DFT results

Cd$_3$Mg$_3$S$_2$Se$_4$ in P3m1 by DFT (PBEsol) → unit cell volume 311.4 Å³, number of atoms in the cell 12
Zn2Al3CrS8 in R-3m by DFT (PBE) → volume of the conventional unit cell (hexagonal axes, 42 atoms) 766.0 Å³, volume per atom 18.24 Å³
WSn2ReS8 in P3m1 by PBE+D3(BJ) → unit cell volume (Z = 1) 234.5 Å³, volume per atom 19.54 Å³
Sn$_3$GeO$_8$ in I$\bar{4}$2m by MACE-MPA-0+D3(BJ) (machine-learned potential) → unit cell volume 264.0 Å³, number of formula units Z 2
TiVO4 in Pmma by MACE-MPA-0 (machine-learned potential) → volume of the conventional unit cell (12 atoms) 141.0 Å³
YNiC$_2$ in Amm2 by MACE-MPA-0 (machine-learned potential) → unit cell volume 99.21 Å³, number of atoms in the cell 8
K$_2$Tl$_2$Se$_3$S in Fmm2 by DFT-LDA → unit-cell volume 843.3 Å³, number of formula units Z 4
NiPdSb$_6$ in C2/m by r2SCAN+rVV10 → conventional cell volume 805.4 Å³, number of atoms in the cell 32